Computed values

Sr2MgZn (P4/mmm) by PET-OMat-S (machine-learned potential) → conventional cell volume 132.6 Å³, number of formula units Z 1